{"formula": "MnZr2TaO8", "sg": "C2/m", "xc": "r²SCAN+U", "Mn magnetic moment [μB]": 3.42}
{"formula": "CeMg2Ni9", "sg": "R-3m", "xc": "r2SCAN", "Ce magnetic moment [μB]": -0.40}
{"formula": "HfZrNi10", "sg": "Pmmm", "xc": "r2SCAN", "Hf magnetic moment [μB]": -0.07, "Zr magnetic moment [μB]": -0.08}
{"formula": "Fr3Mn2Cl8", "sg": "C2/m", "xc": "r²SCAN+U+rVV10", "Mn magnetic moment [μB]": 4.04}
{"formula": "Na4CePu3S8", "sg": "R-3m", "xc": "r2SCAN", "Ce magnetic moment [μB]": 0.99, "Pu magnetic moment [μB]": 4.75}
{"formula": "CaNbF6", "sg": "C2", "xc": "r2SCAN", "Nb magnetic moment [μB]": 0.49}
{"formula": "RhIrPt14", "sg": "Amm2", "xc": "r2SCAN", "Rh magnetic moment [μB]": 0.90, "Ir magnetic moment [μB]": 0.57}
{"formula": "GdSc(BO3)2", "sg": "R-3", "xc": "r2SCAN", "Gd magnetic moment [μB]": 6.88}